formula, symmetry, case, theory, remark, lowest plasmon energy ħω_p (highest-conductivity or averaged polarization) [eV]
TlTe2, "I4/mmm, #139", -, "r2SCAN+rVV10, for the best-conducting or the mean polarisation", -, 2.90
Li5Cu2Ge2, "P-3m1, #164", "wavelength: 633, thickness: 10", "PBE, for the best-conducting or the mean polarisation", -, 2.43
argentic oxide, "C2/m, #12", -, "r2SCAN+rVV10, for the best-conducting or the mean polarisation", -, 3.81
Sc3ZnC, Pm-3m, -, "r2SCAN, for the best-conducting or the mean polarisation", -, 13.77
LuCo2B2, "I4/mmm, #139", -, "r2SCAN, for the best-conducting or the mean polarisation", above a zero of ε1 at 2.51 eV that is too damped to count, 15.46
Ba2ThS3, "P-3m1, #164", "wavelength: 633, thickness: 200", "PBEsol, for the best-conducting or the mean polarisation", -, 1.71
ThAsN, "P4/nmm, #129", -, "r2SCAN+rVV10, for the best-conducting or the mean polarisation", -, 14.97
Pd3ZnSb8, "R-3, #148", -, "r2SCAN, for the best-conducting or the mean polarisation", -, 16.01
NiGa2, "Fm-3m, #225", "wavelength: 800, thickness: 10", "PBE, for the best-conducting or the mean polarisation", -, 14.26
ordered Na0.5Li2.5Sn, "I-42d, #122", -, "r2SCAN, for the best-conducting or the mean polarisation", -, 1.99
SrPb2Sn, "P4/mmm, #123", -, "r2SCAN, for the best-conducting or the mean polarisation", -, 12.45
BaTh2Sb4Te2, "I4/mmm, #139", -, "r2SCAN+rVV10, for the best-conducting or the mean polarisation", -, 13.84